r2SCAN+rVV10 predicts that ordered AgI0.5Cl0.5 (space group I-42d) has an electric field gradient V_zz at Cl of 3.15 ×10²¹ V/m², a quadrupole asymmetry parameter for chlorine of 0.00, an absolute value of the nuclear quadrupole coupling constant of chlorine of 6.22 MHz and a highest nuclear quadrupole resonance frequency of chlorine of 3.11 MHz.
r2SCAN+rVV10 gives PtS8Ti3 (space group R-3m) a band-gap shift per unit pressure of -62.8 meV/GPa, a computed band gap volume deformation potential of 1.94 eV, a computed rate of change of the minimum vertical gap with the natural logarithm of volume of 1.94 eV and a bulk modulus of elasticity of 30.8 GPa.
r²SCAN gives C2Nb3Zn (space group P6_3/mmc) an electric field gradient V_zz at Zn of -6.80 ×10²¹ V/m², a quadrupole asymmetry parameter for zinc of 0.00, an absolute value of the nuclear quadrupole coupling constant of zinc of 20.1 MHz, a highest nuclear quadrupole resonance frequency of zinc of 6.02 MHz, an electric field gradient V_zz at C of 0.36 ×10²¹ V/m² and a quadrupole asymmetry parameter for carbon of 0.00.
r2SCAN+rVV10 predicts that the Se3Sn2 (101) surface (space group Pnma) (top layer Sn, then half a layer of Se and Se, from the bulk band edges) has a conduction band minimum below the vacuum level of 4.4 eV.
r2SCAN + spin-orbit coupling predicts that Ti2FeCo3 (space group R-3m) has a theoretical limit of the magnetic energy product (BH)_max of 101 kJ/m³ and a spin contribution to the magnetization of 0.71 T.
optB88-vdW gives CaPtRuSi2 (space group I-4m2) a D(E) averaged from about 0.4 eV below to about 0.4 eV above E_F of 0.342 states/eV per atom.
r2SCAN+rVV10 gives the Te3Ti2 (10-1) surface (space group P2_1/m) (top layer Te, then Te and TiTe) an isotropic surface stress f (tensile positive) of 0.4 N/m.
r2SCAN+rVV10 and r2SCAN predicts that Bi2Te3 (space group R3m) (remark: signs depend on the cell's orientation) has a piezoelectric matrix element e15 (stress-charge form) of 0.24 C m⁻², a piezoelectric matrix element e22 (stress-charge form) of -0.14 C m⁻², a piezoelectric matrix element e31 (stress-charge form) of 0.07 C m⁻² and a piezoelectric matrix element e33 (stress-charge form) of 0.17 C m⁻².
r²SCAN predicts that O8Rh3Sr2 (space group C2/m) has a m_e* along b of 3.3 m_e, a m_e* (8° from c*) of 5.2 m_e and an electron mass 8° off the a-axis of 18 m_e.
r²SCAN predicts that O3PtSr (space group Cmcm) has a highest longitudinal-optic (LO) polar mode frequency of 651 cm-1.
HSE06 gives a (110) film of La3Zn2Al (about 13 Å thick, with Cd for the outermost Al) a computed band gap of 0.0 eV.
r²SCAN predicts that Mg2TaN3 (space group C2/m) has a main Raman peak position of 721 cm-1, an area % of the strongest Raman peak of 47, a Raman scattering efficiency S of the strongest mode of 1300 ×10⁻⁹ per cm per sr, a Raman scattering efficiency dS/dΩ summed over all modes of 2700 ×10⁻⁹ per cm per sr and an average high-frequency dielectric constant ε_∞ of 7.30.
HSE06 gives Na3Li3Mn2(CO3)2(PO4)2 (space group P1) a computed smallest direct gap of 5.17 eV.
r²SCAN predicts that Ba2Sr3Ca7 (space group P2/m) has a smallest calcium–calcium separation d_min of 3.81 Å, a minimum barium–calcium bond distance d_min of 3.84 Å, a minimum strontium–calcium bond distance d_min of 3.84 Å and a smallest strontium–strontium separation d_min of 4.12 Å.
HSE06 predicts that Cu3Mn4O12Th (space group Im-3) has a computed band gap in one spin channel of 3.63 eV.
r2SCAN+D4 predicts that ScTe2 (space group P-3m1) has an energy of exfoliation of 19.6 meV/Å^2 and an exfoliation energy without dispersion correction of 9.3 meV/Å^2.
HSE06+D3 predicts that C10H12P2O4 (space group P-1) has a cell volume per atom of 11 A^3/atom.
r2SCAN+rVV10 gives fcc Pt (110)/cubic CuBr (110) a minimum distance across the interface d_min of 2.47 Å and an interface dipole (ID) of 0.47 eV.
r²SCAN gives BaCuIn2Sn (space group I4mm) a resistivity ρ_a at T = 300 K of 18 micro-ohm cm and a resistivity ρ_c at T = 300 K of 44 micro-ohm cm.
r²SCAN predicts that SrCoZn2Ga (space group P4/mmm) has an average volume of strontium atoms by Bader partitioning of 19.4 Å³, an average volume of cobalt atoms by Bader partitioning of 16.0 Å³, an average volume of zinc atoms by Bader partitioning of 20.6 Å³ and an average volume of gallium atoms by Bader partitioning of 22.4 Å³.
r²SCAN gives Cs3Ba4(CO3)3F5 (space group P63mc) (remark: has imaginary modes) a highest longitudinal-optic (LO) polar mode frequency of 1471 cm-1.
r2SCAN + spin-orbit coupling predicts that Ag2Cl6LaLi (space group R3) has a valence-band spin-splitting energy of 10 meV, a valence-band spin-splitting coefficient α of 0.12 eV Å and a conduction band spin-splitting energy of 0.00 meV.
HSE06 + spin-orbit coupling gives n-type carriers in HfLa2O5 (space group Pnma) an absolute Seebeck coefficient S(T = 300 K) at doping level N = 1e+18 cm⁻³ of -410 uV/K, an absolute Seebeck coefficient S(T = 300 K) at doping level N = 1e+19 cm⁻³ of -218 uV/K and an absolute Seebeck coefficient S(T = 300 K) at doping level N = 1e+20 cm⁻³ of -73 uV/K.
r²SCAN gives CaMg2S3 (space group P-3m1) a lattice parameter a of 3.792 Å, a c lattice constant of 9.305 Å, a crystallographic density D_x of 2.649 g/cm3 and an average nearest-neighbor distance of 2.654 Å.
HSE06 + spin-orbit coupling gives hole carriers in BiSe3Te (space group P2_1/m) an absolute Seebeck coefficient S(T = 900 K) at doping level N = 1e+18 cm⁻³ of -3 uV/K, an absolute Seebeck coefficient S(T = 900 K) at doping level N = 1e+19 cm⁻³ of -3 uV/K, an absolute Seebeck coefficient S(T = 900 K) at doping level N = 1e+20 cm⁻³ of -3 uV/K and an absolute Seebeck coefficient S(T = 900 K) at doping level N = 1e+21 cm⁻³ of -5 uV/K.
HSE06+D3(BJ) predicts that C2Li2N2OS (space group Pm) (remark: doubtful: it includes the strain energy of another functional's geometry) has a formation energy of -0.7 eV atom⁻¹.
r²SCAN gives AuB5Rh8 (space group C2/m) a width of the hyperbolic region of 0.00 eV and an avg. Im ε_inter for λ from 800 to 2500 nm of 36.
HSE06 gives IrLaO6Pd (space group P-31c) a high-frequency relative permittivity of 6.45, a refractive index (RI) of 2.54, a birefringence δ of 0.573, a reflectance in the transparent region below the gap of 0.189 and an electronic polarizability of 18.8 Å³ per formula unit.
r²SCAN predicts that La4N2S2Se (space group C2/m) has an electron effective mass of 1.01 m_e.
r²SCAN gives BiCa2Sb2 (space group Immm) an elastic-constant Debye temperature T_D of 194.6 K.
r2SCAN + spin-orbit coupling predicts that Mg2MnO8P2 (space group P2_1/c) has a magnetic anisotropy constant K of 0.028 MJ/m³ and an E_MCA of 0.029 meV per magnetic atom.
PBEsol gives B2 AlRh (-1% biaxial strain in the (111) plane) a computed band gap of 0.0 eV.